wurtzite GaN, Fe-Al pair (Fe_Ga–Al_Ga) by DFT-HSE06 (remark: shallow levels aren't counted) → most positive stable charge state 0 e, minimum stable defect charge q -1 e
4H-SiC in P63mc, S on C's site next to interstitial H by DFT-HSE06 (remark: S_C–H_i(+3) is lower with its parts further apart; shallow levels aren't counted) → most positive stable charge state 3 e